First-principles data

hybrid DFT (HSE06) gives Cu2Mg3(AsO4)3 (C2/c) a max abs(m) in Cu atomic spheres of 0.75 μ_B.
DFT (PBEsol) gives triclinic GaB4As3PSb (P1) (-2.4% strain along the [100] axis, no transverse cell relaxation) a wavenumber of the lowest-lying optical phonon at the Brillouin zone centre (negative if imaginary) of 144.2 cm^-1, an average ε∞ of 11.39 and a zero-frequency electronic refractive index (directional average) of 3.375.